K2AcSbSe4 (space group P2/m) by PET-OMat-S (machine-learned potential) -> unit cell volume (Z = 1) 262.0 Å³, volume per atom 32.76 Å³